cubic PdPtGe (space group F4̄3m) by MS1 => unit cell volume 193.3 Å³, number of atoms in the cell 12, volume per atom 16.11 Å³
tetragonal IrCoGa₂ (space group P4/mmm) by DFT-PBEsol => unit-cell volume (4 atoms) 50.52 Å³, volume per atom 12.63 Å³
cubic GdPd₃ (space group Pm3̄m) by r2SCAN0 => unit cell volume 69.20 Å³, number of formula units Z 1, volume per atom 17.30 Å³
tetragonal Rb₂PuO₄ (space group I4/mmm) by DFT-r2SCAN => unit cell volume (Z = 2) 259.4 Å³
antiperovskite Ti₃InN by PET-OMat-S (machine-learned potential) => volume of the unit cell (5 atoms) 74.31 Å³
cubic Cr₂MoN₄ (space group Fd3̄m) by DFT-r2SCAN => unit cell volume 582.4 Å³, number of atoms in the cell 56
monoclinic Sb₂Te₃ (antimony telluride) (space group C2/m) by r2SCAN+rVV10 => conventional cell volume 665.0 Å³, number of formula units Z 4
tetragonal Mg₈Ga₂SnPb (space group I4/mmm) by PET-OMat-S (machine-learned potential) => unit-cell volume (Z = 2) 597.7 Å³
SrAgBi (space group I41md) by HISS => cell volume V (Z = 4) 381.2 Å³
tetragonal MgNiO₂ (space group P4/mmm) by DFT-HSE06 => unit cell volume (Z = 4) 146.4 Å³
La2TeI2 (space group R-3m) by optB86b-vdW => unit cell volume (hexagonal axes) 571.4 Å³, number of formula units Z 3
monoclinic Mo₂S₃ (molybdenum sesquisulfide) (space group P2₁/m) by r2SCANh => volume of the unit cell (Z = 2) 165.5 Å³
trigonal InRu₂O₆ (space group P3̄m1) by DFT-r2SCAN => unit-cell volume 325.6 Å³, number of formula units Z 3, volume per atom 12.06 Å³
vacancy-ordered double perovskite rubidium hexachloropalladate (space group Fm3̄m) by r2SCAN+rVV10 => unit cell volume 939.2 Å³, number of atoms in the cell 36
gamma-copper(I) chloride by GFN1-xTB (tight binding) => unit cell volume (8 atoms) 167.1 Å³
orthorhombic TlCu₂Br₃ (space group Cmcm) by DFT-PBEsol => unit cell volume 621.0 Å³, number of formula units Z 4, volume per atom 25.87 Å³